Calculated properties

formula & space group & functional & result \\
\hline
Sc₃S₄ & C2/m & PET-OMat-S (machine-learned potential) & unit cell volume (14 atoms) 283.6 Å³; volume per atom 20.25 Å³ \\
Cs2SiF6 & Fm-3m & PET-OMAD-S (machine-learned potential) & cell volume (Z = 4) 691.4 Å³; volume per atom 19.20 Å³ \\
CoB (cobalt monoboride) & I4₁/amd & r2SCAN & unit cell volume (16 atoms) 122.7 Å³ \\
ordered Na₀.₂₅Li₀.₇₅Cl & Pm3̄m & PBEsol & unit cell volume 143.3 Å³; number of atoms in the cell 8 \\
AgGa₂Al₅ & I4/mmm & r2SCAN & cell volume V 261.3 Å³; number of formula units Z 2 \\
Sc₁₂Ni₅In & Immm & r2SCAN & conventional cell volume (Z = 2) 708.8 Å³; volume per atom 19.69 Å³ \\
NiAg₂ & Immm & MACE-MPA-0 (machine-learned potential) & unit-cell volume 93.45 Å³; number of atoms in the cell 6 \\
distorted infinite-layer CaFeO₂ & - & r²SCAN+U & volume of the unit cell 102.5 Å³; number of formula units Z 2 \\
InBiTe₂ & R3̄m & HSE06 & unit cell volume (hexagonal axes) 403.3 Å³; number of atoms in the cell 12 \\
Ca₂Mg₂In₂N & I4₁/amd & r2SCAN & unit cell volume 600.3 Å³; number of atoms in the cell 28; volume per atom 21.44 Å³ \\
NaClO₄·2H₂O & P1̄ & r²SCAN+rVV10 & cell volume V (Z = 2) 256.1 Å³ \\
Sr₃CaGa₂ & P4/mmm & PBEsol & unit cell volume 202.5 Å³; number of formula units Z 1 \\
CaPb₂O₂Br₂ & Pnma & optB86b-vdW & unit cell volume 695.8 Å³; number of formula units Z 4 \\
Y₅Sn₃ & P6₃/mcm & HSE06 & volume of the unit cell 455.7 Å³; number of atoms in the cell 16 \\
Co₁₀AlB₃ & Fm3̄m & r2SCAN & unit-cell volume 1107 Å³; number of formula units Z 8; volume per atom 9.880 Å³ \\
La16Ga16O47S & Imm2 & HSE06 & unit cell volume (160 atoms) 1912 Å³ \\
Ti₂RuO₆ & Cmmm & r²SCAN+U & unit cell volume 378.7 Å³; number of atoms in the cell 36 \\
BaMgYWO₆ & Cm & r2SCAN & unit cell volume (20 atoms) 266.1 Å³ \\
β-oxygen & R3̄m & SCAN+rVV10 & unit-cell volume (hexagonal axes) 93.80 Å³; number of atoms in the cell 6 \\
V₁₂Au₃Al & Pmmm & r2SCAN & cell volume (16 atoms) 230.2 Å³; volume per atom 14.39 Å³ \\
CuSiAsS & R3m & SevenNet-0 (machine-learned potential) & volume of the conventional unit cell (hexagonal axes) 234.3 Å³; number of atoms in the cell 12 \\
L12 GaNi₃ & - & PBEsol & unit cell volume 43.95 Å³; number of atoms in the cell 4 \\
Li₅Cu₃Co₂O₁₀ & C2/m & r²SCAN+U & volume of the conventional unit cell (Z = 2) 352.0 Å³ \\
BeC₂ (beryllium acetylide) & P4₂/mnm & r²SCAN+rVV10 & unit cell volume (6 atoms) 57.68 Å³; volume per atom 9.614 Å³ \\
SnSe (tin monoselenide) & I4₁/amd & r2SCAN & unit cell volume 438.2 Å³; number of atoms in the cell 16 \\
SrCu₂O₃ & Cmmm & r2SCAN & conventional cell volume 158.3 Å³; number of atoms in the cell 12 \\
LaIrIn₂ & Cmcm & MACE-MPA-0 (machine-learned potential) & cell volume (Z = 4) 378.8 Å³ \\
Hf₄RhAu & P4/mmm & PBEsol & volume of the unit cell 114.2 Å³; number of atoms in the cell 6; volume per atom 19.04 Å³ \\
Ni2Sb2Se5 & Cmc21 & r²SCAN+rVV10 & volume of the conventional unit cell (36 atoms) 776.5 Å³; volume per atom 21.57 Å³ \\
zinc-blende indium phosphide & - & r2SCAN & unit cell volume 205.3 Å³; number of atoms in the cell 8 \\
cubic GeTe & Fm-3m & PBEsol & unit cell volume 205.5 Å³; number of atoms in the cell 8 \\
Tl₂SrAs₂O₇ & C2 & r2SCAN & volume of the conventional unit cell 418.3 Å³; number of atoms in the cell 24; volume per atom 17.43 Å³ \\